Computed values

Calculations on CsPa<sub>2</sub>Br<sub>8</sub> (space group P-1, no. 2) with r2SCAN+rVV10 yield an effective mass of holes in a direction inclined at 2° to [1−10] of 11 mₑ.
With r2SCAN+U, we obtain for ZnCr<sub>2</sub>(SeO<sub>3</sub>)<sub>4</sub> (space group Pc, no. 7) a 300 K effective density of valence-band states N<sub>V</sub> of 2.7e+20 cm^-3, a splitting between the top valence band and the next same-spin band of 0.00 eV and an absolute energy difference between the majority- and minority-spin VBMs of 0.73 eV.
Calculations on Sc<sub>7</sub>Sn<sub>3</sub>N<sub>2</sub> (space group I4/mmm, no. 139) with r2SCAN yield a mean Bader basin volume V<sub>Bader</sub> of Sc of 11.9 Å3, a mean Bader basin volume V<sub>Bader</sub> of Sn of 39.8 Å3 and a mean Bader basin volume V<sub>Bader</sub> of N of 14.3 Å3.
Calculations on Co<sub>2</sub>MnSi (110) grown on HoAs (100) with r2SCAN+rVV10 yield a work of separation of 1.98 J m⁻², a minimum interfacial distance of 2.42 Å and a contact potential difference Φ(film) − Φ(substrate) of 0.789 eV.
With r2SCAN+rVV10, we obtain for a (10-14) slab of GeSbTe<sub>3</sub> (space group R-3, no. 148) (top layer Te, then Te, Sb and Ge) a surface energy of 0.3 J m⁻².
Calculations on a (001) slab of SrMn<sub>2</sub>As<sub>2</sub> (space group I4/mmm, no. 139) (top layer half a plane of Sr, then As) with r2SCAN (remark: The ionisation energy lies outside the usual range, so it may be wrong) yield a surface energy of 0.6 J m⁻².
Calculations on Ca<sub>2</sub>NiRh<sub>3</sub>Sn<sub>4</sub> (space group P-4m2, no. 115) with r2SCAN yield a plasma energy of 4.02 eV, a square root of the mean-square Fermi velocity of 4.37 ×10⁵ m/s, a product of resistivity and mean free path of 14.2 ×10⁻¹⁶ Ω m², a minimum plasma energy ħω_p of 2.89 eV, a largest intraband plasma frequency of 4.48 eV and a resistivity scaling figure of merit ρλ for the best axis of 11.3 ×10⁻¹⁶ Ω m².
With r2SCAN, we obtain for Ag<sub>3</sub>Au<sub>5</sub> (space group Pmm2, no. 25) a mean Bader basin volume V<sub>Bader</sub> of Ag of 15.7 Å3 and a mean Bader basin volume V<sub>Bader</sub> of Au of 18.4 Å3.
Calculations on Tl<sub>3</sub>CaCd<sub>2</sub>F<sub>9</sub> (space group P-3m1, no. 164) with r2SCAN yield a m<sub>h</sub> (∥ ab) of 3.8 mₑ and a hole effective mass along the c axis of 4.0 mₑ.
With r2SCAN+rVV10, we obtain for C<sub>2</sub>H<sub>12</sub>FN<sub>6</sub>O<sub>3</sub>P (space group Cm, no. 8) a per-atom electron population of the occupied O(2p) states of 5.0, a centroid of the occupied O 2p PDOS (E<sub>VBM</sub> = 0) of -2.44 eV, a per-atom electron population of the occupied N(2p) states of 4.2, a centroid of the occupied N 2p PDOS (E<sub>VBM</sub> = 0) of -4.92 eV, a per-atom electron population of the occupied F(2p) states of 5.5 and a centroid of the occupied F 2p PDOS (E<sub>VBM</sub> = 0) of -5.15 eV.
Calculations on C<sub>5</sub>H<sub>4</sub>O<sub>2</sub>N<sub>4</sub> (space group P-1, no. 2) with r2SCAN+rVV10 yield a ΔE<sub>f</sub> of -0.3 eV/atom.
With r2SCAN+SOC, we obtain for electron carriers in Cu<sub>2</sub>HfSeS<sub>2</sub> (space group C2/m, no. 12) (remark: The undoped crystal's own electrons and holes change the coefficient by 10 μV/K or more up to 10¹⁸ per cm³ at 900 K, and the second set's often at heavier doping and lower temperature too. Those values hang on the gap, and on giving electrons and holes the same relaxation time. r2SCAN usually makes a gap too narrow) a S (600 K, doping 1e+18 cm⁻³) of -603 μV K⁻¹, a S (600 K, doping 1e+19 cm⁻³) of -406 μV K⁻¹, a S (600 K, doping 1e+20 cm⁻³) of -216 μV K⁻¹ and a S (600 K, doping 1e+21 cm⁻³) of -45 μV K⁻¹.
Calculations on Bi<sub>3</sub>O<sub>3</sub>S (space group R-3, no. 148) with r2SCAN+SOC (remark: The undoped crystal's own electrons and holes change the coefficient by 10 μV/K or more up to 10²¹ per cm³ at 300 K, up to 10²¹ at 600 K and up to 10²¹ at 900 K, and the second set's often at heavier doping and lower temperature too. Those values hang on the overlap, and on giving electrons and holes the same relaxation time. r2SCAN can close a real gap. HSE06 gives these bands no gap) yield an intrinsic thermopower at 300 K with a scattering rate proportional to the density of states of -21 μV K⁻¹, an intrinsic thermopower at 600 K with a scattering rate proportional to the density of states of -5 μV K⁻¹ and an intrinsic thermopower at 900 K with a scattering rate proportional to the density of states of 5 μV K⁻¹.
With r2SCAN, we obtain for PbCr<sub>5</sub>Se<sub>8</sub> (space group C2/m, no. 12) an E<sub>F</sub>-referenced center of mass of the occupied Se 4p partial DOS of -3.61 eV.
With r2SCAN, we obtain for Rb<sub>2</sub>Na<sub>2</sub>CeO<sub>4</sub> (space group C2/m, no. 12) a conduction-band density-of-states effective mass of 23 mₑ, a N<sub>C</sub> (300 K) of 2.7e+21 cm^-3, an E<sub>CB2</sub> − E<sub>CB1</sub> of 0.07 eV, an effective mass of a hole (m*<sub>h</sub>) of 11 mₑ, a m<sub>h</sub>* (DOS) of 15 mₑ and a 300 K effective density of valence-band states N<sub>V</sub> of 1.5e+21 cm^-3.
Calculations on NaLi<sub>2</sub>Mn<sub>4</sub>N<sub>3</sub>S (space group P4mm, no. 99) with r2SCAN yield a cell volume per atom of 14 Å³/atom.
With HSE06, we obtain for CsMgH3 (space group Pmmn) a computed minimum direct band gap of 4.02 eV and a computed band gap including spin-orbit coupling of 3.94 eV.
With r2SCAN+rVV10, we obtain for C<sub>22</sub>H<sub>26</sub>CdN<sub>8</sub>O<sub>6</sub> (space group P-1, no. 2) a mean Bader charge on cadmium atoms of 1.30 e, a mean Bader charge on carbon atoms of 0.22 e, a mean Bader charge on oxygen atoms of -0.58 e, a mean Bader charge on nitrogen atoms of -0.72 e and a mean Bader charge on hydrogen atoms of 0.12 e.
Calculations on LiPbPuBr<sub>6</sub> (space group P-31c, no. 163) with r2SCAN+rVV10 yield an energy above the convex hull of 37 meV/atom, a crystal binding energy relative to isolated atoms of 3.49 eV/atom, a theoretical density of 5.44 g cm⁻³ and a spin-orbit-corrected formation energy per atom of -1.515 eV/atom.
With HSE06, we obtain for CaTa<sub>2</sub>O<sub>4</sub> (space group Pbcm, no. 57) a cell volume per atom of 12 Å³/atom.
With r2SCAN, we obtain for Hf8Ti2FeSb5 (space group I422) a mean Bader charge on hafnium atoms of 1.01 e, a mean Bader charge on titanium atoms of 0.87 e, a mean Bader charge on iron atoms of -1.30 e and a mean Bader charge on antimony atoms of -1.71 e.
With PBEsol, we obtain for La2PtGa (space group Amm2) an electronic density of states near the Fermi level (within about 0.2 eV) of 1.081 states/eV per atom, a mean Fermi velocity ⟨v<sub>F</sub>⟩ of 2.468 10⁵ m/s, a G<sub>VRH</sub> of 11.43 GPa, a VRH Young's modulus of 32.54 GPa, a direction-averaged ω<sub>p</sub> of 2.965 eV and a direction-averaged ρλ of 15.18 10⁻¹⁶ Ω m².
Calculations on Mg3Al4Ge2 (space group P-62m) with r2SCAN yield an unscreened Drude plasma energy of 5.73 eV, a lowest unscreened intraband plasma energy over electric-field directions of 5.06 eV, a lowest plasmon frequency of 14.97 eV, a −ε′/ε″ (633 nm) of 0.09, a solar absorptance α<sub>s</sub> (opaque) of 33 % and a fraction of daylight transmitted by a 10-nm-thick film of 10 %.
With r2SCAN+SOC, we obtain for p-type transport in AlVO<sub>4</sub> (space group I-4, no. 82) a maximum S²σ/τ at 300 K of 36 ×10¹⁰ W/(m K² s), a maximum S²σ/τ at 600 K of 57 ×10¹⁰ W/(m K² s) and a maximum S²σ/τ at 900 K of 66 ×10¹⁰ W/(m K² s).